vdW-DF-C09 predicts that NiAgB2Cl8 (P-3m1) (remark: another spin order may be lower) has a net magnetic moment per formula unit of 1.00 μB. r²SCAN+U gives UTaO5 (P2221) a net magnetic moment per formula unit of 0.00 μB. r²SCAN gives Fe8Co16Sn7B (Fm-3m) a net magnetic moment per formula unit of 47.00 μB. r²SCAN predicts that Fe3CoB3 (Pnma) (remark: the magnetic order is undecided) has a net magnetic moment per formula unit of 7.1 μB. r²SCAN predicts that TaNbIr6 (P4/mmm) has a net magnetic moment per formula unit of 0.00 μB. r²SCAN predicts that Ni7Zn3 (C2/m) has a net magnetic moment per formula unit of 2.54 μB. HSE06 predicts that Na3Eu3Sb2Bi (P-62m) (remark: another spin order may be lower) has a net magnetic moment per formula unit of 21.00 μB. r²SCAN+rVV10 gives anatase-type TaON a net magnetic moment per formula unit of 0.00 μB. r²SCAN gives MgAc2ZrO6 (C2/m) a net magnetic moment per formula unit of 0.00 μB. HSE06 predicts that PbNd3O6 (R-3) (remark: 4f moments left out) has a net magnetic moment per formula unit of 0.00 μB. r²SCAN predicts that Al2C (R-3m) has a net magnetic moment per formula unit of 0.00 μB. PBE gives Cr3Ge (Pm-3n) a net magnetic moment per formula unit of 0.00 μB. BEEF-vdW predicts that Sc3CoZn2 (P4/mmm) has a net magnetic moment per formula unit of 0.33 μB. r²SCAN gives Y3AsS3 (I4132) a net magnetic moment per formula unit of 0.00 μB. r²SCAN+rVV10 predicts that ScSbF6 (C2) has a net magnetic moment per formula unit of 0.00 μB. r²SCAN predicts that Pd4Cu5 (I4/mmm) has a net magnetic moment per formula unit of 0.00 μB. r²SCAN predicts that Y3Co2Al9 (Immm) has a net magnetic moment per formula unit of 0.00 μB. rev-vdW-DF2 gives CaZrCo10 (P6/mmm) (remark: another spin order may be lower) a net magnetic moment per formula unit of 13.47 μB. r²SCAN+rVV10 predicts that Li2NpBr6 (P-31m) has a net magnetic moment per formula unit of 3.00 μB. PBEsol gives ScNi2Pd4 (Cmmm) (remark: the magnetic order is undecided) a net magnetic moment per formula unit of 1.56 μB. HSE06 gives Ta4CoW5 (P4/mmm) (remark: another spin order may be lower) a net magnetic moment per formula unit of 2.11 μB. r²SCAN gives ErCuH (R-3m) (remark: 4f moments left out) a net magnetic moment per formula unit of 0.00 μB. r²SCAN+U predicts that CuO (I4/m) has a net magnetic moment per formula unit of 0.00 μB. r²SCAN gives ScTiCo2 (Fm-3m) a net magnetic moment per formula unit of 1.07 μB.